DFT results

[r²SCAN] BaBi2O6 (P-31m, trigonal): unit cell volume (9 atoms) = 157.3 Å³, volume per atom = 17.48 Å³
[r2SCAN+rVV10] BaO3 (Aea2): unit cell volume (Z = 4) = 262.2 Å³
[GGA-PBEsol] AuCuNi3Sn2 (Cm, monoclinic): unit cell volume (Z = 2) = 216.3 Å³
[r²SCAN] CsNa2YBi2 (Pmc2_1, orthorhombic): unit cell volume = 465.7 Å³, number of formula units Z = 2
[r²SCAN] InCr4S8 (F-43m): unit cell volume = 1022 Å³, number of atoms in the cell = 52
[PET-OMat-S (machine-learned potential)] Li6ZrSn (Amm2, orthorhombic): unit cell volume (Z = 2) = 311.0 Å³
[r²SCAN] Sn4ZnS5 (I4/mmm, tetragonal): unit cell volume = 496.2 Å³, number of atoms in the cell = 20
[HSE06] kappa-phase Zr9Mo4O3: unit cell volume (32 atoms) = 545.3 Å³
[PET-OMat-S (machine-learned potential)] ordered MgTe0.25Se0.25S2.5 (P-1, triclinic): unit cell volume = 351.8 Å³, number of atoms in the cell = 16, volume per atom = 21.99 Å³
[r²SCAN] In5PAs3Sb (R3m, rhombohedral): unit cell volume (hexagonal axes) = 877.0 Å³, number of formula units Z = 3
[SevenNet-l3i5 (machine-learned potential)] Zr4AlSiC2 (P-6m2): unit cell volume (8 atoms) = 136.0 Å³, volume per atom = 17.00 Å³
[SevenNet-l3i5 (machine-learned potential)] SnWO5 (Pmn2_1, orthorhombic): unit cell volume (14 atoms) = 204.8 Å³
[PET-MAD-S 1.6+D3(BJ) (machine-learned potential)] Bi2TeI (R-3m, rhombohedral): unit cell volume (hexagonal axes) = 908.0 Å³, number of atoms in the cell = 24
[r²SCAN] Ca7YPd8 (Pmm2, orthorhombic): unit cell volume (Z = 1) = 368.5 Å³, volume per atom = 23.03 Å³
[HSE06] Au2AgAl (Immm): unit cell volume (8 atoms) = 134.9 Å³
[r2SCAN+rVV10] Fe2Se3S (P2_1, monoclinic): unit cell volume = 181.6 Å³, number of formula units Z = 2, volume per atom = 15.13 Å³